First-principles data

With r2SCAN+U, we obtain for CuFeIrO6 in P-31c a shortest Ir–O bond length of 1.92 angstrom, a shortest Fe–O bond length of 1.96 angstrom and a shortest Cu–O bond length of 2.03 angstrom.

With HSE06 with spin–orbit coupling, we obtain for ordered Ag₂Te₀.₇₅Se₀.₂₅ in P1 an intrinsic electrical conductivity in the most conductive direction divided by the relaxation time at room temperature of 5.4e-05 ×10¹⁸ per Ω m s, an intrinsic electrical conductivity in the most conductive direction divided by the relaxation time at 600 K of 0.032 ×10¹⁸ per Ω m s, an intrinsic electrical conductivity in the most conductive direction divided by the relaxation time at 900 K of 0.33 ×10¹⁸ per Ω m s, a σ/τ (no doping, second principal direction, T = 300 K) of 3.3e-05 ×10¹⁸ per Ω m s, a σ/τ (no doping, second principal direction, T = 600 K) of 0.022 ×10¹⁸ per Ω m s and a σ/τ (no doping, second principal direction, T = 900 K) of 0.24 ×10¹⁸ per Ω m s.

With HSEsol, we obtain for Ba6Bi6ICl29 in C2 a theoretical electronic band gap E_g with SOC included of 2.34 eV, a D_calc of 3.47 g/cm^3 and an energy relative to competing phases of 87 meV/atom.

Calculations on the bcc Na(110)/hexagonal Nb₂AlC(0001) interface with r2SCAN+rVV10 yield a work of separation per unit area of 1.48 J/m2, a shortest interatomic distance across the interface of 3.05 angstrom and a work function difference (Na minus Nb₂AlC) of -1.84 eV.

Calculations on the bcc Nb(100)/orthorhombic AlInN₂(010) [wurtzite (10-10)] interface with r2SCAN+rVV10 yield a shortest interatomic distance across the interface of 2.07 angstrom and a potential step due to the interface dipole of -0.0325 eV.

With r2SCAN, we obtain for LaMg2Au2Zn2 in R-3m an EFG asymmetry (Zn) of 0.00, a Zn NQCC (absolute value) of 28.2 MHz and a highest nuclear quadrupole resonance frequency of zinc of 8.46 MHz.

Calculations on In₆P₄AsSb in P3m1 ((0001) plane strained biaxially by -3%) with r2SCAN yield a lattice strain perpendicular to the (0001) planes of 1.670 %.

With r2SCAN, we obtain for Nb₂SnB in P6₃/mmc a Fermi-level density of states g(E_F) in the presence of SOC of 0.52 per eV per atom.

Calculations on NbCuGe in Pnma with r2SCAN yield a σ_abs/V for a small spherical nanoparticle in water at λ = 400–700 nm of 12 μm²/μm³ and a σ_abs/V for a small spherical nanoparticle in water at λ = 700–1350 nm of 5.0 μm²/μm³.

With r2SCAN with spin–orbit coupling, we obtain for NaBiVCl₆ in P3̄1c a spin-only saturation magnetization μ₀M_s of 0.15 T.

Calculations on a sheet of TiSe2 in R-3m (2 layers) with N12 yield an average DOS within approximately ±0.2 eV of the Fermi level of 0.306 states/eV per atom.

Calculations on ScAlGa in I4/mmm with SG4 yield an average DOS within approximately ±0.2 eV of the Fermi level of 0.508 states/eV per atom.